r²SCAN predicts that Pb9K4 (space group P21/m, monoclinic) has an energy above the ground-state hull of 0.0 meV atom⁻¹, an E_coh of 2.48 eV/atom, a ρ_calc of 6.54 g/cm³ and a formation energy with SOC of -0.309 eV/atom.
r²SCAN+rVV10 gives Cs3InO3 (space group P21/c) an energy above the ground-state hull of 0.0 meV atom⁻¹, an E_coh of 3.53 eV/atom and a ρ_calc of 5.43 g/cm³.